Crystal  Space group  Method  Result
LaHfSb  No. 139  r2SCAN+rVV10  density of states at the Fermi energy including spin-orbit interaction 0.75 per eV per atom
HgPtCl5  C2/c  r2SCAN+rVV10  density of states at the Fermi energy including spin-orbit interaction 0.08 per eV per atom
CeOsGe₃  No. 107  DFT-r2SCAN  density of states at the Fermi energy including spin-orbit interaction 0.58 per eV per atom
Fe₂Pd₅Au₂  No. 12  DFT-r2SCAN  density of states at the Fermi energy including spin-orbit interaction 0.57 per eV per atom
Ba₄BiTe₂  No. 141  r2SCAN+rVV10  density of states at the Fermi energy including spin-orbit interaction 0.28 per eV per atom
Ca4Au3In  Pmmm  DFT-r2SCAN  density of states at the Fermi energy including spin-orbit interaction 0.44 per eV per atom
Fe₂Co₃Pt₄  No. 12  DFT-r2SCAN  density of states at the Fermi energy including spin-orbit interaction 0.54 per eV per atom; spin-orbit-corrected cohesive energy E_coh 5.06 eV atom⁻¹
Co₂TeSe₃  No. 12  r2SCAN+rVV10  density of states at the Fermi energy including spin-orbit interaction 0.49 per eV per atom
Ba₂Au₃InGa₄  No. 115  DFT-r2SCAN  density of states at the Fermi energy including spin-orbit interaction 0.47 per eV per atom
tetragonal indium(II) telluride  -  r2SCAN+rVV10  density of states at the Fermi energy including spin-orbit interaction 0.02 per eV per atom
Hf3Fe4Ge4  Immm  DFT-r2SCAN  density of states at the Fermi energy including spin-orbit interaction 0.41 per eV per atom
Hf₂BN  No. 63  DFT-r2SCAN  density of states at the Fermi energy including spin-orbit interaction 0.25 per eV per atom; spin-orbit-corrected cohesive energy E_coh 7.10 eV atom⁻¹
Y₄GeTe₂S  No. 10  r2SCAN+rVV10  density of states at the Fermi energy including spin-orbit interaction 0.35 per eV per atom
Pd₅Bi₃  No. 63  DFT-r2SCAN  density of states at the Fermi energy including spin-orbit interaction 0.56 per eV per atom
Cr5Te4Se4  C2/m  DFT-r2SCAN  density of states at the Fermi energy including spin-orbit interaction 0.26 per eV per atom
BaIrPdGa₂  No. 129  DFT-r2SCAN  density of states at the Fermi energy including spin-orbit interaction 0.54 per eV per atom